[r2SCAN] Ca₂IrO₄ (P6̄2m, #189): electrons per atom (filled shells, Ir 5d) = 6.8, band centre from the Fermi level (filled shells, Ir 5d) = -3.60 eV, electrons per atom (filled shells, O 2p) = 5.1, band centre from the Fermi level (filled shells, O 2p) = -4.03 eV
[HSE06] Ge2SnS3 (P-3m1) (remark: doubtful: it includes the strain energy of another functional's geometry): formation energy = -0.2 eV per atom
[r2SCAN+rVV10] C18H10Cd2N4O12 (C2/m) (remark: elastically unstable): elastic constant (C46) = 1.0 GPa
[r2SCAN] SrY2Mg9 (R-3m): net magnetic moment = 0.0 μB per atom